Simulation summary

r²SCAN+rVV10 predicts that C2H6Hg [P21/c] (pressure: 1.5 GPa) has a theoretical smallest direct gap of 4.326 eV.